Simulation summary

* PbSi6Sn (space group P-42m): PBE unit cell volume (8 atoms) 194.8 Å³